1. CuPO4 [C2/c]: r2SCAN unit-cell volume (24 atoms) 297.8 Å³
2. Ba2AlSnAs [P21/m]: GAM conventional cell volume (Z = 2) 383.8 Å³
3. Ta5Ga2As [Fmmm]: r2SCAN cell volume 1055 Å³, number of formula units Z 8
4. C7H3ClN2O2 [P-1]: r2SCAN+D3(BJ) unit-cell volume (30 atoms) 364.8 Å³, volume per atom 12.16 Å³
5. NiAs-type barium monoxide: rigid-ion Morse (force field) cell volume 83.54 Å³, number of formula units Z 2
6. Mn4Al4Si3Ge [I4mm]: SevenNet-l3i5 (machine-learned potential) volume of the conventional unit cell (24 atoms) 342.5 Å³
7. Pb3Hf2ZrO9 [P3m1]: r2SCAN cell volume 217.6 Å³, number of formula units Z 1
8. RbMnO2 [Pnma]: PBE unit cell volume 284.2 Å³, number of formula units Z 4
9. NaZn4P3 [P4/mmm]: rev-vdW-DF2 conventional cell volume 152.3 Å³, number of formula units Z 1
10. Li13Pb3 [R-3m]: r2SCAN volume of the unit cell (hexagonal axes, Z = 3) 896.6 Å³
11. CaSiAs2 [I-42d]: r2SCAN unit cell volume (16 atoms) 386.4 Å³
12. Hf5CoSb2 [I4/mcm]: r2SCAN unit cell volume (32 atoms) 654.1 Å³